Computed values

At the HSE06 + spin-orbit coupling level, electrons in RbCd(CO3)F [P-6c2] shows a Seebeck coefficient (1e+18 cm⁻³ doping, 600 K) of -507 μV/K, a Seebeck coefficient (1e+19 cm⁻³ doping, 600 K) of -311 μV/K and a Seebeck coefficient (1e+20 cm⁻³ doping, 600 K) of -134 μV/K.